Computed values

Within r2SCAN+rVV10, melt-quenched amorphous ITZO (Sn:Zn:In = 41:40:19) (remark: a learned potential made the glass) is found to have a density of 6.447 g/cm³, a Young's modulus of 117.300 GPa, a mean coordination of the cations of 5.325, a mean bond length of 2.071 Å and a formation energy of -1.709 eV/atom. Within r2SCAN+rVV10, AuInSe2 (space group Ibam) is found to have a density of 7.38 g/cm³, an energy above competing phases of 5 meV/atom and a cohesive energy of 3.40 eV/atom. Within r2SCAN+rVV10, K₃Sc₃Te₂Se₄ (space group No. 164) is found to have a density of 4.12 g/cm³, an energy above competing phases of 18 meV/atom and a cohesive energy of 4.34 eV/atom. Within r2SCAN, Ir3Zn2Si (space group Cmmm) is found to have a density of 15.38 g/cm³, an energy above competing phases of -13 meV/atom, a cohesive energy of 5.29 eV/atom and a states at Fermi level of 0.17 per eV per atom. Within optB86b-vdW, Zr₂SiAsTe₂ (space group No. 115) is found to have a density of 6.51 g/cm³, an energy above competing phases of 6 meV/atom and a states at Fermi level of 0.26 per eV per atom. Hg3Zn2S4Te (space group R3m) was studied in r2SCAN, where its density equals 6.531 g/cm³, its mean distance to the nearest neighbour equals 2.458 Å, its lattice constant a equals 4.139 Å, its lattice constant c equals 50.83 Å and its mean distance from the Hg site to its 4 nearest neighbours equals 2.580 Å. Within a learned potential, melt-quenched amorphous Si-Y-La-O (cation ratio Si:Y:La = 42:31:27) is found to have a density of 4.472 g/cm³, a number density of 70.012 atoms/nm³ and a mean coordination of the cations of 5.714. CdTh6Te5 (space group P4/mmm) was studied in r2SCAN+rVV10, where its density equals 10.42 g/cm³, its energy above competing phases equals 50 meV/atom, its cohesive energy equals 5.37 eV/atom and its states at Fermi level equals 0.61 per eV per atom.